Simulation summary

| Formula | Space group | System | Theory | Remark | Result |
|---|---|---|---|---|---|
| orthorhombic YCuS2(001) with a trigonal La2O2S(0001) overlayer, fit 3 | - | - | r2SCAN+rVV10 | - | work of separation 0.558 J/m²; shortest distance across 1.98 Å; interface dipole -0.490 eV |
| RuIrTe4 | P2/m | - | r²SCAN | - | states at the Fermi level 0.63 per eV per atom |
| SrMgGe | P4/nmm, no. 129 | - | r²SCAN | - | shear modulus 33.5 GPa; Young's modulus 80.0 GPa; Poisson ratio 0.20; density 3.90 g/cm³; hydrostatic bulk modulus 43.7 GPa; universal anisotropy index 0.24 |
| MgSc2I6 | C2/m | - | r2SCAN+rVV10 | - | sizes of spin moments (with spin-orbit coupling, Sc) 0.62 μB |
| amorphous Hf66Al23Mg11 oxide | - | - | r2SCAN+rVV10 | a learned potential made the glass; this method failed its lab check; its conductivities tend to be low | Allen-Feldman thermal conductivity (600 K) 1.05 W/(m K) |
| Rb2Cd2TeSe2 | C2/m, no. 12 | - | r2SCAN+rVV10 | - | energy above hull 74 meV/atom; cohesive energy 2.70 eV/atom; density 4.66 g/cm³; formation energy with spin-orbit coupling -0.947 eV/atom |
| Ca2In2S5 | P-3m1, no. 164 | - | r2SCAN+rVV10 | - | energy above hull 40 meV/atom; cohesive energy 4.28 eV/atom; density 3.48 g/cm³ |
| Pd5Cu4Au4 | I4/m, no. 87 | - | r²SCAN | - | volume 14.7 Å³/atom |
| NaPtUS3 | Cmcm, no. 63 | - | r²SCAN | - | energy above hull 120 meV/atom; cohesive energy 4.80 eV/atom; density 7.04 g/cm³; formation energy with spin-orbit coupling -1.282 eV/atom |
| Sc3Pt4In4 | Immm, no. 71 | - | r²SCAN | - | field gradient Vzz (In) -10.9 ×10²¹ V/m²; field gradient's asymmetry (In) 0.70; quadrupole coupling size (In) 203 MHz; highest NQR line (In) 32.4 MHz |
| RuBe2Si | Fm-3m, no. 225 | - | r²SCAN | - | formation energy -0.02 eV/atom |
| La3ZnO | Imma | - | r2SCAN+rVV10 | - | mean on site force constant (La) 89 N/m; mean on site force constant (Zn) 41 N/m; mean on site force constant (O) 98 N/m |
| CuPdCl6 | C2/m | - | r2SCAN+rVV10 shifted to the HSE06 gap | - | refractive index at 589 nm (at 56° from a) 3.33; refractive index at 589 nm (at 8° from b) 3.93; refractive index at 589 nm (at 33° from c) 4.05 |
| Li2CoBr4 | P2/m | - | r2SCAN+U shifted to the HSE06 gap | - | onset of direct absorption at 1 per μm 4.20 eV; calculated onset above band gap 0.46 eV; onset of direct absorption at 10 per μm 4.80 eV; direct absorption at 589 nm 0.00 per μm; efficiency of an ideal solar cell 0.5 μm thick by direct absorption 0.0 % |
| Ba3Cu4Si4 | C2/m | - | r²SCAN | - | colour CIELAB (L*) 73; colour CIELAB (a*) 6; colour CIELAB (b*) 14; colour CIELAB (C*) 15 |
| SrGa2 | P6/mmm, no. 191 | [1-100] axis strained uniaxially by +1.5% | PBEsol+D3(BJ) | without LO-TO splitting | highest zone-center phonon 234 cm-1 |
| K2BaNiV2O8 | P-3m1, no. 164 | - | r2SCAN+rVV10 | - | volume 13.9 Å³/atom |
| Cs2KRbTe2 | P-4m2, no. 115 | - | r²SCAN | - | lowest optical phonon at the zone centre (negative if imaginary) 34.41 cm⁻¹; mean electronic relative permittivity 3.263; long-wavelength refractive index (mean over directions) 1.806; birefringence (extraordinary less ordinary index) 0.000 |
| LiAcOI2 | P4/nmm, no. 129 | - | r2SCAN shifted to the HSE06 gap + spin-orbit coupling | - | refractive index at long wavelengths 2.04; electronic permittivity 4.17; refractive index at 589 nm 2.10; birefringence at long wavelengths 0.032; birefringence at 589 nm 0.034; Abbe number 27 |
| InZn5 | P4/mmm, no. 123 | - | BEEF-vdW | - | volume 18.0 Å³/atom |
| IrZn4 | C2/c, no. 15 | - | r²SCAN | - | shear modulus 54.0 GPa; Young's modulus 143 GPa; Poisson ratio 0.33; density 11 g/cm³; hydrostatic bulk modulus 137 GPa; universal anisotropy index 0.35 |
| NbPd2Pt5 | I4/mmm, no. 139 | - | r²SCAN | - | permittivity at 633 nm (ε1) -11; permittivity at 633 nm (ε2) 32 |
| Na3(H2SO4)(HSO4)3 | P1, no. 1 | - | r2SCAN + spin-orbit coupling | - | valence spin splitting 0.00 meV; conduction spin splitting 0.00 meV |
| CoBe12 | I4/mmm, no. 139 | - | r²SCAN | - | permittivity at 633 nm (ε1) 3.7; permittivity at 633 nm (ε2) 19 |
| MgNb3Ir4 | P4/mmm, no. 123 | - | r²SCAN | - | resistivity times mean free path along worst axis 9.72 ×10⁻¹⁶ Ω m² |
| Ba3AlN3 | P63/m | elements: metals | HSE | - | energy of the cheapest swap of two unlike atoms 3.26 eV |
| Hf4Fe4Ge3Si4 | I4/mmm, no. 139 | double counting: fixed, kelvin: 600 | PBEsol+DMFT at 600 K with a fixed double counting | - | magnetic ions' share of the states at the poorer edge of the gap by DMFT, taken as 0 if there is no gap or a wide band sets it 0.00 % |
| GaGeAsS | P3m1, no. 156 | - | r2SCAN + spin-orbit coupling | The undoped crystal's own electrons and holes change the coefficient by 10 μV/K or more up to 10¹⁸ per cm³ at 900 K, and the second set's often at heavier doping and lower temperature too. Those values hang on the gap, and on giving electrons and holes the same relaxation time. r2SCAN usually makes a gap too narrow. HSE06 gives these bands a gap of 1.50 eV | undoped Seebeck coefficient (600 K) -170 μV/K; undoped Seebeck coefficient (900 K) -124 μV/K |
| Ba2CaSnTe4 | P2/m, no. 10 | - | r2SCAN+rVV10 shifted to the HSE06 gap | - | calculated onset above band gap 0.43 eV; onset of direct absorption at 10 per μm 2.77 eV; direct absorption at 589 nm 0.00 per μm; efficiency of an ideal solar cell 0.5 μm thick by direct absorption 11.0 % |
| KLuO2(11-20) slab | P6_3/mmc, no. 194 | film thickness 5.0 Å | HSE | - | surface electron affinity 1.13 eV |
| amorphous Cu7Zr3 | - | - | r²SCAN | a learned potential made the glass | density 7.954 g/cm³; formation energy -0.074 eV/atom |
| MnFe2MgN | P4/mmm, no. 123 | - | PET-OMat-S (machine-learned potential) | - | shear modulus (Hill average) 64.50 GPa; Young's modulus (Hill average) 140.0 GPa; elastic constant C11 162.0 GPa; elastic constant C12 20.24 GPa; elastic constant C13 3.31 GPa; elastic constant C33 133.3 GPa |